Simulation summary

cubic MgScPdNi (space group F-43m, cubic) by r²SCAN -> K0 110 GPa
hexagonal Y3Mg3CuAuAl (space group P-6, hexagonal) by r²SCAN -> K0 66 GPa
tetragonal K3Na2Br5 (space group I4/mmm, tetragonal) by MACE-MPA-0 (machine-learned potential) -> K0 16 GPa
orthorhombic FeCrO3 (space group Pnma, orthorhombic) by r²SCAN+U -> K0 169 GPa
cubic HfOsIrAl (space group F-43m, cubic) by r²SCAN -> K0 243 GPa
CdSiN2 (space group Pna21) by r²SCAN -> K0 190 GPa
orthorhombic LaIrGa (space group Pnma, orthorhombic) by r²SCAN -> K0 110 GPa
monoclinic LiFeP2O7 (space group P2_1, monoclinic) by r²SCAN+U -> K0 68 GPa
Sc2NiPt9 (space group P4/mmm) by r²SCAN -> K0 224 GPa
Pd6Zn2B (space group Fm-3m) by r²SCAN -> K0 169 GPa
In2Si2O7 (space group C2/m) by r²SCAN+rVV10 -> K0 173 GPa
orthorhombic La3GaSe6 (space group Cmc2_1, orthorhombic) by r²SCAN -> K0 51 GPa